compound, space group, functional, remark, result
Ca3Al2Ge4, No. 12, r²SCAN, -, nearest-neighbour Al–Ge distance 2.50 Å; Ge–Ge nearest-neighbor distance 2.59 Å; nearest-neighbour Ca–Ge distance 2.93 Å
MoBiO4, No. 30, r²SCAN, -, ΔEf -1.74 eV atom⁻¹
Sr3Au4In, No. 71, r²SCAN, -, (ρλ)_max (worst transport axis) 43.2 ×10⁻¹⁶ Ω m²
TiNi2In, No. 123, PBEsol, -, volume 14.1 Å^3/atom
Sc4TiPd5, No. 123, r²SCAN, -, EFG tensor eigenvalue Vzz for Ti -0.60 ×10²¹ V/m²; (Vxx − Vyy)/Vzz at the Ti site 0.00; Ti quadrupolar coupling magnitude 3.60 MHz; max. NQR freq. (Ti) 0.770 MHz
TiZrCoSi2, No. 22, r²SCAN, -, crystal density 5.492 g/cm³; ⟨dNN⟩ 2.480 Å; mean Ti–neighbor distance (8 nearest neighbors) 2.555 Å
LaMnGa6, No. 123, r²SCAN, -, lanthanum site moment -0.06 μB; manganese site moment 3.17 μB
LaTiN2, No. 59, r²SCAN, -, energy width ΔE of the hyperbolic window 0.00 eV; ⟨ε2^inter⟩ (800–2500 nm) 14
Hf3Mn2Fe7, No. 166, r²SCAN, -, Fe–Fe nearest-neighbor distance 2.42 Å; nearest-neighbour Mn–Fe distance 2.50 Å; nearest-neighbour Hf–Fe distance 2.82 Å; nearest-neighbour Hf–Mn distance 2.85 Å
MgTa4N3, No. 194, r²SCAN, -, volume 12.6 Å^3/atom
C21H17ClFN3O2, No. 1, r2SCAN+rVV10, -, energy above the convex hull 278 meV atom⁻¹; cohesive energy 5.11 eV atom⁻¹; crystal density 1.49 g/cm³
CsRb2InCl4, No. 10, r²SCAN, doubtful, harmonic average of the effective mass of holes over crystal directions 2.435 m_0